r2SCAN predicts that Ga$_{2}$S$_{3}$ (C222$_{1}$) has an E$_{b}$ (hydrogenic acceptor) of 183.4 meV, an effective acceptor Bohr radius a$_{A}$ of 4.2 Å, a shallow-donor binding energy in the hydrogenic effective-mass approximation of 42.4 meV, a hydrogenic donor radius of 17.7 Å and a static dielectric constant for point-charge screening of 9.6.